amorphous Ge35Sb24Te29S12 by r²SCAN+rVV10 (remark: a learned potential made the glass; its conductivities tend to be high) -> Cahill-Pohl minimum thermal conductivity at 300 K 0.32 W/(m K), Cahill-Pohl minimum thermal conductivity at high temperature 0.32 W/(m K), longitudinal speed of sound 2.63 km/s, transverse speed of sound 1.47 km/s
S61Sb21Si18 glass by r²SCAN+rVV10 (remark: a learned potential made the glass; its conductivities tend to be high) -> Cahill-Pohl minimum thermal conductivity at 300 K 0.31 W/(m K), Cahill-Pohl minimum thermal conductivity at high temperature 0.32 W/(m K), longitudinal speed of sound 2.59 km/s, transverse speed of sound 1.37 km/s
Sn0.43Ga0.37Al0.13Zn0.07O1.68 glass by r²SCAN+rVV10 (remark: a learned potential made the glass) -> Cahill-Pohl minimum thermal conductivity at 300 K 1.0 W/(m K), Cahill-Pohl minimum thermal conductivity at high temperature 1.2 W/(m K), longitudinal speed of sound 5.44 km/s, transverse speed of sound 2.90 km/s
Al0.62Y0.21Hf0.17O1.585 glass by r²SCAN+rVV10 (remark: a learned potential made the glass) -> Cahill-Pohl minimum thermal conductivity at 300 K 1.2 W/(m K), Cahill-Pohl minimum thermal conductivity at high temperature 1.4 W/(m K), longitudinal speed of sound 6.25 km/s, transverse speed of sound 3.30 km/s
Zr0.6Ta0.23Ge0.17O2.115 glass by r²SCAN+rVV10 (remark: a learned potential made the glass) -> Cahill-Pohl minimum thermal conductivity at 300 K 0.96 W/(m K), Cahill-Pohl minimum thermal conductivity at high temperature 1.1 W/(m K), longitudinal speed of sound 5.15 km/s, transverse speed of sound 2.75 km/s
a-Ta0.64Zr0.26Al0.1Ox by r²SCAN+rVV10 (remark: a learned potential made the glass) -> Cahill-Pohl minimum thermal conductivity at 300 K 0.85 W/(m K), Cahill-Pohl minimum thermal conductivity at high temperature 0.93 W/(m K), longitudinal speed of sound 4.49 km/s, transverse speed of sound 2.43 km/s
amorphous Ta0.88La0.12Ox by r²SCAN+rVV10 (remark: a learned potential made the glass) -> Cahill-Pohl minimum thermal conductivity at 300 K 0.71 W/(m K), Cahill-Pohl minimum thermal conductivity at high temperature 0.76 W/(m K), longitudinal speed of sound 3.85 km/s, transverse speed of sound 2.12 km/s
Ge15Se8Si21Te56 glass by r²SCAN+rVV10 (remark: a learned potential made the glass; its conductivities tend to be high) -> Cahill-Pohl minimum thermal conductivity at 300 K 0.26 W/(m K), Cahill-Pohl minimum thermal conductivity at high temperature 0.26 W/(m K), longitudinal speed of sound 2.33 km/s, transverse speed of sound 1.29 km/s
amorphous Al65Ca19Si16 oxynitride with 38% N by r²SCAN+rVV10 (remark: a learned potential made the glass) -> Cahill-Pohl minimum thermal conductivity at 300 K 1.4 W/(m K), Cahill-Pohl minimum thermal conductivity at high temperature 1.8 W/(m K), longitudinal speed of sound 7.92 km/s, transverse speed of sound 4.42 km/s
Ti0.77Hf0.23O2 glass by r²SCAN+rVV10 (remark: a learned potential made the glass) -> Cahill-Pohl minimum thermal conductivity at 300 K 1.1 W/(m K), Cahill-Pohl minimum thermal conductivity at high temperature 1.3 W/(m K), longitudinal speed of sound 5.71 km/s, transverse speed of sound 3.07 km/s
B0.49C0.24H0.17N0.1 glass (2.634 g/cm3) by r²SCAN+rVV10 (remark: a learned potential made the glass; the glass is under strong stress) -> Cahill-Pohl minimum thermal conductivity at 300 K 2.0 W/(m K), Cahill-Pohl minimum thermal conductivity at high temperature 4.7 W/(m K), longitudinal speed of sound 13.2 km/s, transverse speed of sound 7.63 km/s
Al0.66Zr0.34O1.67 glass by r²SCAN+rVV10 (remark: a learned potential made the glass) -> Cahill-Pohl minimum thermal conductivity at 300 K 1.3 W/(m K), Cahill-Pohl minimum thermal conductivity at high temperature 1.5 W/(m K), longitudinal speed of sound 6.83 km/s, transverse speed of sound 3.65 km/s
Zn0.74Si0.26O1.26 glass by r²SCAN+rVV10 (remark: a learned potential made the glass) -> Cahill-Pohl minimum thermal conductivity at 300 K 0.97 W/(m K), Cahill-Pohl minimum thermal conductivity at high temperature 1.1 W/(m K), longitudinal speed of sound 5.19 km/s, transverse speed of sound 2.65 km/s
Hf0.75Si0.09Zr0.09Ta0.07O2.035 glass by r²SCAN+rVV10 (remark: a learned potential made the glass) -> Cahill-Pohl minimum thermal conductivity at 300 K 0.93 W/(m K), Cahill-Pohl minimum thermal conductivity at high temperature 1.0 W/(m K), longitudinal speed of sound 4.85 km/s, transverse speed of sound 2.52 km/s